1. V₄InSe₈ in F4̄3m: DFT (r2SCAN) mean Bader atomic volume of indium 20.3 Å^3, mean Bader atomic volume of vanadium 10.6 Å^3, mean Bader atomic volume of selenium 28.4 Å^3
2. ThCs₂Br₆ in P3̄m1: r2SCAN+rVV10 mean Bader atomic volume of cesium 39.1 Å^3, mean Bader atomic volume of thorium 21.0 Å^3, mean Bader atomic volume of bromine 39.9 Å^3
3. Al₂EuCl₈ in P2/c: r2SCAN+rVV10 mean Bader atomic volume of europium 20.2 Å^3, mean Bader atomic volume of aluminum 4.5 Å^3, mean Bader atomic volume of chlorine 32.7 Å^3
4. TaNa₃F₈ in C2/c: DFT (r2SCAN) mean Bader atomic volume of sodium 8.2 Å^3, mean Bader atomic volume of tantalum 8.2 Å^3, mean Bader atomic volume of fluorine 14.2 Å^3
5. rocksalt KF: DFT (r2SCAN) mean Bader atomic volume of potassium 19.5 Å^3, mean Bader atomic volume of fluorine 18.1 Å^3
6. Ga₇Zn₃ in C2/m: DFT (r2SCAN) mean Bader atomic volume of zinc 15.2 Å^3, mean Bader atomic volume of gallium 17.3 Å^3
7. LaYCoCu in Amm2: DFT (r2SCAN) mean Bader atomic volume of lanthanum 24.7 Å^3, mean Bader atomic volume of yttrium 18.3 Å^3, mean Bader atomic volume of cobalt 23.9 Å^3, mean Bader atomic volume of copper 23.4 Å^3
8. Sn₄FeMn in I4/mcm: DFT (r2SCAN) mean Bader atomic volume of manganese 14.4 Å^3, mean Bader atomic volume of iron 14.3 Å^3, mean Bader atomic volume of tin 23.7 Å^3